Simulation summary

Within GGA-PBE, LaRu2Si2 (I4/mmm) is found to have a ΔHf of -0.86 eV/atom.
Ce3Pa17 (P4/mmm) was studied in r²SCAN, where its ΔHf equals 0.03 eV/atom.
Within GGA-PBE, As2NiY2 (P63/mmc) is found to have a ΔHf of -1.26 eV/atom.
Within r²SCAN, ThSbSe (P4/nmm) is found to have a ΔHf of -1.45 eV/atom.
Within r²SCAN, Sc2CO (P63/mmc) is found to have a ΔHf of -2.03 eV/atom.
Within r2SCANh, double perovskite Ba2InNbO6 is found to have a ΔHf of -2.92 eV/atom.
As4IrRe (P21212) was studied in r²SCAN, where its ΔHf equals -0.30 eV/atom.
Within PBEsol+D3(BJ), Cl2Cu (P-3m1) is found to have a ΔHf of -0.53 eV/atom. Experiment gives Cl2Cu (C2/m) a formation enthalpy of -220.1 kJ/mol (298 K).
Within r²SCAN, H8Nb3Tc (Pm-3m) is found to have a ΔHf of -0.20 eV/atom.
Within r²SCAN, RbScSi (P4/nmm) is found to have a ΔHf of -0.34 eV/atom.
RbPdAuCl4 (P-1) was studied in r2SCAN+rVV10, where its ΔHf equals -1.06 eV/atom.
I6Na2Pt (Fm-3m) was studied in GGA-PBEsol, where its ΔHf equals -0.75 eV/atom.
BrIPt (Cm) was studied in r2SCAN+rVV10, where its ΔHf equals -0.16 eV/atom.
BaEuS6 (P-4) was studied in r²SCAN, where its ΔHf equals -1.22 eV/atom.
Within SevenNet-l3i5 (machine-learned potential), Hf2MoN4Nb (I-4m2) is found to have a ΔHf of -1.21 eV/atom.
NdAuSb2 (P4/nmm) was studied in r2SCAN+rVV10, where its ΔHf equals -0.81 eV/atom.
Within r²SCAN, Sr2CrRuO6 (P4/mmm) is found to have a ΔHf of -2.40 eV/atom.
Within GGA-PBE, Ag3O4 (Fm-3m) is found to have a ΔHf of 0.06 eV/atom.
CsLuSe2 (P63/mmc) was studied in r2SCAN+rVV10, where its ΔHf equals -1.97 eV/atom.
Within r²SCAN, Au3KSe2 (P-3m1) is found to have a ΔHf of -0.47 eV/atom.
Within r²SCAN, B3MoSc (I41/amd) is found to have a ΔHf of -0.73 eV/atom.
Within GGA-PBE, Eu4La3Rh4Te5 (R-3m) is found to have a ΔHf of -1.25 eV/atom.
Within r2SCAN+U, Cs3FeO4 (Pba2) is found to have a ΔHf of -1.40 eV/atom.
Within r²SCAN, xifengite (Fe5Si3) (remark: doubtful: it includes the strain energy of another functional's geometry) is found to have a ΔHf of -0.22 eV/atom. Experiment gives Fe5Si3 (P63/mcm) a formation enthalpy of -245 kJ/mol (298 K).
Ge2IrU (Immm) was studied in r²SCAN, where its ΔHf equals -0.64 eV/atom.
KO4Os (I41/a) was studied in HSE, where its ΔHf equals -1.21 eV/atom.
Within r²SCAN, B9Ce2Ga (Cmmm) is found to have a ΔHf of -0.60 eV/atom.
Within r²SCAN, AuRbS (Cmcm) is found to have a ΔHf of -0.89 eV/atom.
Within HSE, HfLiO4Sc (I-4m2) is found to have a ΔHf of -3.32 eV/atom.
LiZn2Ga (Fm-3m) was studied in r²SCAN, where its ΔHf equals -0.14 eV/atom.
A free-standing 2D crystal of MoSSe2Te3W2 was studied in GGA-PBEsol, where its ΔHf equals -0.40 eV/atom.
Nb2ZrCN2 (P3m1) was studied in GGA-PBEsol, where its ΔHf equals -1.19 eV/atom.